r2SCAN+U+rVV10 shifted to the HSE06 gap gives NaCrBr4 (C2/m) a theoretical onset above band gap of 0.60 eV, an onset of direct absorption at 10 per μm of 3.07 eV, a direct absorption at 589 nm of 0.00 per μm and an efficiency of an ideal solar cell 0.5 μm thick by direct absorption of 5.7 %.
r2SCAN predicts that BaY2Pt9 (#166) has a mean Bader basin volume (Ba) of 21.7 Å³, a mean Bader basin volume (Y) of 14.6 Å³ and a mean Bader basin volume (Pt) of 19.6 Å³.
r2SCAN+rVV10 with HSE06 band edges predicts that Ga(010) on SiO2(0001) (quartz structure) has an electron barrier of 2.67 eV.
HSE06 + SOC predicts that the junction between ZnCdSe (43.75% Zn) and ZnMgSe (25% Zn), coherently strained to (001)-oriented Zn0.375Cd0.625Se has an electron barrier from the first layer into the second of 0.811 eV, a hole barrier from the first layer into the second of 0.574 eV, a theoretical first layer's gap of 1.67 eV and a theoretical second layer's gap of 3.05 eV.
r2SCAN+rVV10 predicts that P63/mmc BN (0001) on top of Cmc21 Al4CO4 (110) has a work of separation of 0.40 J/m², a shortest distance across of 1.53 Å and an interface dipole of 0.32 eV.
r2SCAN with HSE06's shift gives amorphous As38Se37Te25 (remark: a learned potential made the glass) a refractive index at 1550 nm of 3.415.
r2SCAN+rVV10 predicts that ScBr4 (#12) has a field gradient Vzz (Sc) of -0.151 ×10²¹ V/m², a field gradient's asymmetry (Sc) of 0.91, a quadrupole coupling size (Sc) of 0.802 MHz and a highest NQR line (Sc) of 0.156 MHz.
LDA gives magnesium on the tungsten site in hexagonal tungsten monocarbide (4.17% Mg substitution) a density of states within about 0.4 eV of the Fermi level of 0.264 states/eV per atom.
r2SCAN+rVV10 predicts that C11H8N2 (#9) has an energy above hull of 171 meV/atom, a cohesive energy of 5.38 eV/atom and a density of 1.43 g/cm³.
r2SCAN gives ZrAgZn (#12) an interband ε2 (0.5 eV) of 61, an interband ε2 (0.75 eV) of 43, an interband ε2 (1 eV) of 29, an interband ε2 (1.25 eV) of 26, an interband ε2 (1.5 eV) of 26 and an interband ε2 (2 eV) of 19.
r2SCAN+rVV10 with HSE06 band edges predicts that I-43d Bi4Si3O12 (110) on top of Ia-3 In2O3 (110) has a valence offset (film less substrate) of 0.777 eV and a conduction offset (film less substrate) of 3.01 eV.
r2SCAN+U predicts that rock-salt EuSe (Fm-3m) has a mean spins with what they induce (Eu) of 6.99 μB.
r2SCAN with HSE06 band edges gives praseodymium on the dysprosium site in Li3DySb2 (#164) (optimal growth conditions for forming the defect) a formation energy with Fermi level at valence band top (charge 0) of 0.07 eV.
r2SCAN gives CaMnNb2N4 (#63) a log moment slope with log volume of 1.60 and a hydrostatic bulk modulus of 196 GPa.
r2SCAN gives Nb4Ru7Ge6 (#229) an electrons per atom (filled shells, Ge 4p) of 2.8 and a band centre from the Fermi level (filled shells, Ge 4p) of -4.06 eV.
HSE06 gives SrFeSbO5 (#15) a Young's modulus in HSE06 of 101 GPa, a shear modulus of 37.6 GPa and a bulk modulus in HSE06 of 110 GPa.